Calculated properties

- Ta3Nb5Mo4 in I4/mmm: r2SCAN+SOC density of electronic states g(E) within roughly 0.4 eV on either side of the Fermi level 0.920 states/eV per atom, mixing energy relative to Ta₂Mo and Nb₂Mo in the P4/mmm structure 3.256 meV atom⁻¹
- Co₇Rh in P6̄m2, substitutional Ru impurity at the Co site (site 2 of 3), substituted fraction x = 1/21: HSE06 density of electronic states g(E) within roughly 0.4 eV on either side of the Fermi level 0.324 states/eV per atom, electron spin polarization in an energy window around EF -26.55 %, net spin magnetisation per cell 42.15 μB, highest spin magnetic moment among all atomic sites 2.128 μB
- Cu₂IrNi₃ in P3̄m1: HSE06 density of electronic states g(E) within roughly 0.4 eV on either side of the Fermi level 0.292 states/eV per atom, electron spin polarization in an energy window around EF -42.60 %
- AlAu₁₄Mg in P4/mmm: r2SCAN+SOC density of electronic states g(E) within roughly 0.4 eV on either side of the Fermi level 0.314 states/eV per atom